Computed values

Formula & Space group & Case & Functional & Initial state part of the shift [eV] \\
\hline
CeHf$_3$O$_8$ & P1 & Ce 3d XPS peak, reference: α-cerium, in space group 225 & r²SCAN & 0.26 \\